DFT results

compound & space group & theory & result \\
\hline
cubic Mn$_{3}$B$_{7}$O$_{13}$I boracite & - & r²SCAN+U & field gradient Vzz (Mn) 9.33 ×10²¹ V/m²; field gradient's asymmetry (Mn) 0.00; quadrupole coupling size (Mn) 74.5 MHz; highest NQR line (Mn) 22.3 MHz; field gradient Vzz (I) -0.47 ×10²¹ V/m²; field gradient's asymmetry (I) 0.00 \\
C$_{2}$H$_{14}$F$_{2}$Fe$_{2}$N$_{2}$O$_{10}$S$_{2}$ & P$\bar{1}$, #2 & r²SCAN+U+rVV10 shifted to the HSE06 gap & onset of direct absorption at 1 per μm 5.98 eV; computed onset above band gap 1.59 eV; onset of direct absorption at 10 per μm 7.76 eV; direct absorption at 589 nm 0.00 per μm; efficiency of an ideal solar cell 0.5 μm thick by direct absorption 0.0 % \\